Calculated properties

| Compound | Space group | Method | Remark | Result |
|---|---|---|---|---|
| BiMn2P | P63/mmc, No. 194 | DFT-r2SCAN | - | total magnetization 0.00 μB per formula unit |
| Ni2P | P-62m | DFT-r2SCAN | - | magnetic moment 0.00 μB per formula unit |
| YPtSn | F-43m | DFT-PBEsol | - | net moment per formula unit 0.00 μB |
| Pu2CrBa3O9 | P-3m1, No. 164 | DFT-r2SCAN | - | total magnetic moment 4.00 μB/formula unit |
| In2CoSc3 | P4/mmm, No. 123 | DFT-PBEsol | - | total magnetic moment 0.17 μB/formula unit |
| VTaO4 | Pmmm, No. 47 | DFT-PBEsol | another spin order may be lower | magnetic moment per formula unit 1.67 μB |
| Li2NiF4 | Cmmm | DFT-r2SCAN | - | magnetic moment per formula unit 0.00 μB |
| Mo2WGaLiO8 | Cm, No. 8 | DFT-HSE06 | - | M_tot per f.u. 0.00 μ_B |
| Fe2NiMg3O8 | R-3m, No. 166 | r2SCAN+U | - | magnetic moment 0.00 μB per formula unit |
| Zr3Sc2C4Cl2 | P-3m1, No. 164 | DFT-r2SCAN | - | magnetic moment 0.00 μB/formula unit |
| AlPt4Fe3 | P4/mmm, No. 123 | DFT-r2SCAN | - | net magnetic moment 10.81 μB/formula unit |
| TiVPd8 | P4/m | DFT (LDA) | - | magnetic moment 0.01 μB/formula unit |